[DFT-r2SCAN] AsB₂Ti₅ in I4/mcm: magnetic moment = 0.33 μB per atom
[r2SCAN+rVV10] Ag₂HgS₃SiTe in Cm: magnetic moment = 0.00 μB per atom
[r2SCAN+U] FMnMoNaO₄ in C2/c: magnetic moment = 0.00 μB per atom
[DFT-r2SCAN] Al₁₁Ti₄V₉ in Cmmm: magnetic moment = 0.00 μB per atom
[DFT-r2SCAN] CdNp₃O₁₂Rb₂ in C2/c: magnetic moment = 0.06 μB per atom
[DFT-r2SCAN] Na2CeInS4 in P2/m: magnetic moment = 0.12 μB per atom
[DFT-r2SCAN] Mn₁₁TiZr in Cm: magnetic moment = 0.00 μB per atom
[r2SCAN+U] BaHfNi₂O₆ in Immm: magnetic moment = 0.00 μB per atom
[PBEsol+SOC] CNaO₅Pu in P6₃/mmc: magnetic moment = 0.35 μB per atom
[DFT-r2SCAN] CuEuFSe in P4/nmm: magnetic moment = 1.75 μB per atom
[r2SCAN+rVV10] CoNb₄Se₂SiTe₂ in Ibam: magnetic moment = 0.00 μB per atom
[r2SCAN+rVV10] I₃La₃P in I4₁32: magnetic moment = 0.00 μB per atom
[DFT (LDA)] CoNi3Se4 in P-43m, -1.5% biaxial strain in the (110) plane, other dimensions held: magnetic moment = 0.12 μB per atom
[DFT-r2SCAN] AlO₄P in Cmmm: magnetic moment = 0.00 μB per atom
[DFT-r2SCAN] Au₃C₂TaTi₂ in R3̄m: magnetic moment = 0.00 μB per atom
[DFT-r2SCAN] ThNpS3 in Pnma: magnetic moment = 0.00 μB per atom